Calculated properties

Ba3Sr2Al5Sn (P-6m2)
functional: r2SCAN
V_zz(Sr): -1.79 ×10²¹ V/m²
(V_xx − V_yy)/V_zz at the Sr site: 0.00
absolute value of eQV_zz/h at the strontium nucleus: 13.2 MHz
frequency of the uppermost Sr NQR line: 2.20 MHz
V_zz(Sn): -0.18 ×10²¹ V/m²
(V_xx − V_yy)/V_zz at the Sn site: 0.00

MnSb4O12 (P1)
functional: Boltzmann equation in the hybrid HSE06
remark: without scattering by spins
max-to-min anisotropy ratio of the phonon thermal conductivity at room temperature from HSE06 BTE calculations: 1.78
smallest principal value of the HSE06 BTE lattice thermal conductivity tensor at room temperature: 11.54 W/mK
directionally averaged HSE06 κ_L at room temperature: 15.33 W/mK